Simulation summary

## cubic BN (space group F-43m), beryllium atom occupying a boron lattice site neighboring a boron vacancy defect
HSE06 results
remark: Be_B–v_B(-3) may not be converged; Be_B–v_B can rearrange into a lower defect
transition level above valence band (-2/-3): 3.37 eV
transition level below conduction band (-2/-3): 2.43 eV

## orthorhombic Sc2SrS4 (space group Pnma), strontium vacancy defect, at the chemical potential limit most favorable to the defect
r2SCAN with HSE06 band edges results
formation energy with Fermi level in mid gap: 0.44 eV

## monoclinic ZnAs2 (space group P2_1/c)
B3LYP results
theoretical least direct gap: 1.16 eV
experiment: band gap 0.9 eV (298 K)

## monoclinic Au3InSbBi (space group P2_1/m)
rMS-RPBEl results
remark: doubtful: it includes the strain energy of another functional's geometry
formation energy: -0.09 eV per atom

## quadruple perovskite V4Cu3YO12, (100) surface plane
r²SCAN results
surface energy: 1.32 J/m²

## orthorhombic Mn2B, (115) surface plane
r²SCAN results
surface energy: 2.79 J/m²

## trigonal IrSrNaCl6 (space group P-31c)
r2SCAN+rVV10 results
mean Bader basin volume (Na): 9.7 Å³
mean Bader basin volume (Sr): 19.0 Å³
mean Bader basin volume (Ir): 15.0 Å³
mean Bader basin volume (Cl): 30.5 Å³

## MoCl6 (space group P-31m), at 1.5 GPa
PBE0 results
theoretical smallest direct gap: 2.501 eV